Computed values

With r²SCAN, we obtain for AlNiZn<sub>2</sub> in P6<sub>3</sub>/mmc an interband part of Im ε(ω) at a photon energy of 0.5 eV of 19, an interband part of Im ε(ω) at a photon energy of 0.75 eV of 19, an interband part of Im ε(ω) at a photon energy of 1 eV of 11, an interband part of Im ε(ω) at a photon energy of 1.25 eV of 17, an interband part of Im ε(ω) at a photon energy of 1.5 eV of 11 and an interband part of Im ε(ω) at a photon energy of 2 eV of 14. With r2SCAN+rVV10, we obtain for Nb3Te2 in I4/mmm an elongation of the Wulff shape of 1, a flatness of the minimum-surface-energy crystal shape of 3.75, a dominant facet family's share of the equilibrium crystal shape (ECS) area of 64 %, a weighted surface energy of the Wulff shape of 0.51 J/m², an E<sub>f</sub> of a 5 nm nanoparticle of -0.298 eV/atom and an equilibrium morphology sphericity of 0.71. Calculations on NiSiF6 in R-3, No. 148 (at 300 K) with r2SCAN+U yield a grain-interior phonon thermal conductivity parallel to a at 100 nm grain size of 5.8 W/(m·K), a lattice thermal conductivity κ<sub>L</sub> of an individual 100 nm crystallite along the b axis of 5.8 W/(m·K) and a lattice contribution to the thermal conductivity along c within one grain of size 100 nm of 7.7 W/(m·K). Calculations on free holes in CuSSrTe<sub>2</sub>Y in Cmcm with r2SCAN + SOC (remark: The undoped crystal's own electrons and holes change the coefficient by 10 μV/K or more up to 10¹⁸ per cm³ at 900 K, and the second set's often at heavier doping and lower temperature too. Those values hang on the gap, and on giving electrons and holes the same relaxation time. r2SCAN usually makes a gap too narrow. HSE06 gives these bands a gap of 1.04 eV) yield a S (300 K, doping 1e+18 cm⁻³) of 421 uV/K, a S (300 K, doping 1e+19 cm⁻³) of 236 uV/K, a S (300 K, doping 1e+20 cm⁻³) of 115 uV/K and a S (300 K, doping 1e+21 cm⁻³) of 27 uV/K. Calculations on Sn2SiSe4 in P21/m with r2SCAN+rVV10 yield an energy separation between the two highest valence bands of 0.17 eV. With r²SCAN, we obtain for Bi<sub>2</sub>ILuO<sub>4</sub> in P4/mmm a root-mean-square displacement of lutetium along the c axis at 298 K of 0.089 angstrom, a root mean square atomic displacement (Lu, ⊥ c, 298 K) of 0.073 angstrom, a root-mean-square displacement of bismuth along the c axis at 298 K of 0.077 angstrom, a root mean square atomic displacement (Bi, ⊥ c, 298 K) of 0.074 angstrom, a root-mean-square displacement of oxygen along the c axis at 298 K of 0.096 angstrom and a root mean square atomic displacement (O, ⊥ c, 298 K) of 0.081 angstrom. Calculations on HHfMnSi(001) surface in P4/nmm with r²SCAN yield a vacuum work function of 3.94 eV. Calculations on Ba<sub>2</sub>GaSi<sub>3</sub>Zn<sub>4</sub> in P-4m2 with r²SCAN yield a real part of the dielectric function at 633 nm of 8.8 and an imaginary part of the dielectric function at 633 nm of 17. With PET-MAD-S 1.6 (machine-learned potential), we obtain for CsNaSb in I4/mmm a softest optical mode frequency at q = 0 (negative if unstable) of 43.98 cm^-1. Calculations on Al<sub>4</sub>Ba<sub>2</sub>SnZn<sub>3</sub> in P-4m2 with r²SCAN yield a mean atomic volume of 23.3 Å³ per atom. With PBEsol, we obtain for WAs<sub>2</sub> (tungsten diarsenide) in Cmc2<sub>1</sub> an average DOS within approximately ±0.2 eV of the Fermi level of 0.212 states/eV per atom and an energy per atom referenced to the C2/m structure of 65.18 meV atom⁻¹. With r²SCAN, we obtain for the (31-2) face of graţianite (Bi<sub>2</sub>MnS<sub>4</sub>) (top layer S, then Bi, S and BiS<sub>2</sub>) a local magnetic moment of the topmost Mn atoms of 4.24 Bohr magnetons.